Simulation summary

We ran PBEsol + SOC on ThAu2Al2 (space group P4/nmm) and found that its T_c (μ* = 0.10) is 0.30 K and its T_c (μ* = 0.16) is 0.00 K.
We ran r2SCAN on Ti6O (space group P-31m) and found that its T_c (μ* = 0.10) is 1.0 K and its T_c (μ* = 0.16) is 0.15 K.